Computed values

- AgGa₅Al₂ in P1: r2SCAN elastic constant (C11) 105 GPa, elastic constant (C12) 62.4 GPa, elastic constant (C13) 49.7 GPa, elastic constant (C22) 99.8 GPa, elastic constant (C23) 54.7 GPa, elastic constant (C33) 100 GPa
- Nb(S₂)(P₂S₆) in Cmce, mobile holes (h⁺): r2SCAN with spin–orbit coupling (remark: The undoped crystal's own electrons and holes change the coefficient by 10 μV/K or more up to 10¹⁸ per cm³ at 900 K, and the second set's often at heavier doping and lower temperature too. Those values hang on the gap, and on giving electrons and holes the same relaxation time. r2SCAN usually makes a gap too narrow. HSE06 gives these bands a gap of 2.25 eV; The holes are so heavy that they may hop rather than move in bands, which the calculation assumes) Seebeck coefficient at 900 K (doping 1e+18 per cm³) 660 μV/K, Seebeck coefficient at 900 K (doping 1e+19 per cm³) 511 μV/K, Seebeck coefficient at 900 K (doping 1e+20 per cm³) 311 μV/K, Seebeck coefficient at 900 K (doping 1e+21 per cm³) 87 μV/K
- Nb₂Co₇ in C2/m, +1.6% biaxial strain in the (100) plane, other dimensions held: MACE-MPA-0 (machine-learned potential) energy relative to the unstrained cell 9.448 meV/atom, mean in-plane stress, positive in tension 7.384 GPa
- a-HfO₂ with a crystalline Zr₃WC₄ overlayer, with 4.5 interfacial O atoms per nm²: r2SCAN with HSE06 band edges (remark: a learned potential made the glass; doubtful) hole barrier 4.277 eV
- Zr6AuBi2 in P31m: r2SCAN density of states within about 0.4 eV of the Fermi level 0.662 states/eV per atom
- SrIF in P4/nmm: r2SCAN+rVV10 shifted to the HSE06 gap refractive index at 589 nm (across c) 1.93, refractive index at 589 nm (along c) 1.87
- Ag(001) on LaOBr(001) (matlockite structure): r2SCAN+rVV10 (remark: this method failed a lab check: a work of adhesion's change between two substrates) work of separation 0.40 J/m², work of adhesion (at most twice the metal's surface energy) 0.40 J/m², contact angle 134 degrees
- Hg₃Zn₅S₃Se₅ in P3m1, Ga dopant on a Hg site (next to 4 S), 1 in 9: LDA computed gap between filled and empty levels 0.000 eV
- La2Rh3Au in R-3m: r2SCAN plasma frequency 3.63 eV, rms Fermi velocity 3.88 ×10⁵ m/s, resistivity times mean free path 15.1 ×10⁻¹⁶ Ω m², lowest plasma frequency 3.59 eV, highest plasma frequency 3.64 eV, resistivity times mean free path along best axis 14.7 ×10⁻¹⁶ Ω m²
- GdAl₃C₃ in P6₃/mmc: r2SCAN states at the Fermi level 0.023 per eV per atom
- RbTl₂TaI₈ in P2/m: r2SCAN+rVV10 mean Bader charge (Rb) 0.84 e, mean Bader charge (Tl) 0.57 e, mean Bader charge (Ta) 1.88 e, mean Bader charge (I) -0.48 e
- Mg₆Al₇ in R-3m: r2SCAN plasma frequency 6.50 eV, rms Fermi velocity 9.18 ×10⁵ m/s, resistivity times mean free path 11.4 ×10⁻¹⁶ Ω m², lowest plasma frequency 5.35 eV, highest plasma frequency 7.01 eV, resistivity times mean free path along best axis 10.1 ×10⁻¹⁶ Ω m²
- Mg₃AgZn₂ in P4/mmm: r2SCAN resistivity times mean free path along worst axis 11.6 ×10⁻¹⁶ Ω m²
- amorphous In–Se–S (8 at.% In, 61 at.% Se and 31 at.% S): r2SCAN+rVV10 (remark: a learned potential made the glass) density 3.80 g/cm³
- Be₂PbS₃ in P-3m1: WC energy of formation -0.49 eV per atom
- RbCu3S2 in C2/m: r2SCAN elastic constant (C46) 8.2 GPa
- CaPbSn₂TeS₃ in C2/m: MACE-MPA-0 (machine-learned potential) bulk modulus 48 GPa
- Lu₄TiN₅ in Immm: r2SCAN volume 12.4 Å³ per atom
- LaPt₂Cu in R-3m: r2SCAN permittivity at 633 nm (ε1) 4.0, permittivity at 633 nm (ε2) 23
- Yb₂CoIrO₆ in C2/m: r2SCAN+U sizes of spin moments (with spin-orbit coupling, Yb) 0.66 μB, sizes of spin moments (with spin-orbit coupling, Co) 2.49 μB, sizes of spin moments (with spin-orbit coupling, Ir) 0.49 μB, net spin moment (with spin-orbit coupling) 0.40 μB per formula unit
- NiAu₂Sb₆(11-20) surface in P-31m, 10.2 Å film: optB88-vdW computed band gap 0.00 eV
- Li15Pd4 in I-43d: r2SCAN computed band gap 0.00 eV
- Mg₈SeTe₇ in P3m1: r2SCAN+rVV10 mean electron mass 0.29 electron masses
- Zr₂CoSi in Amm2: r2SCAN states at the Fermi level 0.68 per eV per atom